First-principles data

1. MgHg2Zn3O6 (space group P3m1, #156): r²SCANh theoretical band gap 0.6 eV